DFT results

Task: estimate the r²SCAN result for BaMg₃Ag (P2₁/m).
Answer: width of the energy range where the principal components of Re ε differ in sign 0.00 eV and average interband dielectric loss factor ε″ over the 800–2500 nm band 45

Q: What does r²SCAN give for Ni₃AlSi (C2/m)?
A: The width of the energy range where the principal components of Re ε differ in sign is 0.00 eV and the average interband dielectric loss factor ε″ over the 800–2500 nm band is 29.

Task: estimate the r2SCAN+rVV10 result for CaAs (P6₃/mmc).
Answer: width of the energy range where the principal components of Re ε differ in sign 1.64 eV and average interband dielectric loss factor ε″ over the 800–2500 nm band 0.03

Q: What does r²SCAN give for Mg6Pd2Ga (Immm)?
A: The width of the energy range where the principal components of Re ε differ in sign is 0.00 eV and the average interband dielectric loss factor ε″ over the 800–2500 nm band is 60.